| Formula | Space group | System | Method | Result |
|---|---|---|---|---|
| K2B2Se7 | C2/c | T = 600 K | r²SCAN+rVV10 | median phonon group velocity (heat-carrying modes, κ_max direction) 1.4 km/s; median lifetime of the phonons responsible for heat conduction along the easiest heat-flow direction 4.5 ps |
| CoPt2O6 | P-31m | T = 300 K | r²SCAN+U | median phonon group velocity (heat-carrying modes, κ_max direction) 2.0 km/s; median lifetime of the phonons responsible for heat conduction along the easiest heat-flow direction 23 ps |
| Dy(OH)2Cl | P21/m | T = 300 K | r²SCAN+rVV10 | median heat-carrier speed in the least thermally conductive direction 1.6 km/s; κ-weighted median phonon lifetime for transport along the least conductive direction 14 ps |
| GaSiS3 | P-31m | at 300 K | r²SCAN+rVV10 | median phonon group velocity (heat-carrying modes, κ_max direction) 3.1 km/s; median lifetime of the phonons responsible for heat conduction along the easiest heat-flow direction 8.6 ps |
| BiTeCl | P63mc | at 300 K | r²SCAN+rVV10 | median heat-carrier speed in the least thermally conductive direction 0.83 km/s; κ-weighted median phonon lifetime for transport along the least conductive direction 34 ps |
| BaSrGaGeN | P21/m | at 600 K | r²SCAN+rVV10 | median heat-carrier speed in the least thermally conductive direction 1.4 km/s; κ-weighted median phonon lifetime for transport along the least conductive direction 9.6 ps |
| MgWO4 | C2/c | T = 300 K | r²SCAN+rVV10 | median heat-carrier speed in the least thermally conductive direction 1.4 km/s; κ-weighted median phonon lifetime for transport along the least conductive direction 17 ps |
| MnPSe4 | C2/m | at 600 K | r²SCAN+rVV10 | median heat-carrier speed in the least thermally conductive direction 1.3 km/s; κ-weighted median phonon lifetime for transport along the least conductive direction 28 ps |
| CuCr3O8 | C2/m | at 300 K | r²SCAN+U | median heat-carrier speed in the least thermally conductive direction 1.6 km/s; κ-weighted median phonon lifetime for transport along the least conductive direction 2.7 ps |
| SrDy2O4 | Pnma | at 300 K | r2SCAN meta-GGA | median heat-carrier speed in the least thermally conductive direction 1.9 km/s; κ-weighted median phonon lifetime for transport along the least conductive direction 15 ps |
| Al2Se3 | P3m1 | at 600 K | r²SCAN+rVV10 | median heat-carrier speed in the least thermally conductive direction 1.8 km/s; κ-weighted median phonon lifetime for transport along the least conductive direction 39 ps |
| SrAl2Te4 | P4/nbm | at 300 K | r²SCAN+rVV10 | median heat-carrier speed in the least thermally conductive direction 1.2 km/s; κ-weighted median phonon lifetime for transport along the least conductive direction 15 ps |